Ti4Mo3 [No. 166]
functional: HSEsol
calculated band gap: 0.0 eV

trigonal YOF, N-for-O substitution (N_O)
functional: DD-RSH-CAM
emission width at 300 K (electron capture at charge 0): 0.71 eV

BaIr2BAs [No. 107]
functional: DFT (r2SCAN)
bulk modulus: 102 GPa

cubic TbHg(110) on orthorhombic Sr2PdO3(001)
functional: r2SCAN+rVV10
shortest distance across: 2.11 Å
interface dipole: 1.59 eV